When the 237Np Mössbauer parameters of MoNpCdO6 [P4_2nm] is calculated with r2SCAN, the δ_IS (Np, rel. to NpAl2) is -48 mm/s.
We ran r2SCAN+rVV10 on the 237Np Mössbauer parameters of PuNp2K3S6 [C2/m] and found that its δ_IS (Np, rel. to NpAl2) is 21 mm/s.
When the 237Np Mössbauer parameters of Ga3Np [Pm-3m] is calculated with r2SCAN, the δ_IS (Np, rel. to NpAl2) is 6 mm/s.